First-principles data

Calculations on SrNiZn3 (space group No. 63) with r2SCAN yield a mean Bader charge on strontium atoms of 1.29 e, a mean Bader charge on nickel atoms of -0.46 e and a mean Bader charge on zinc atoms of -0.28 e.

With r²SCAN + spin-orbit coupling, we obtain for Cr2CoNi (space group Pmmm) a spin contribution to the magnetization of 0.31 T.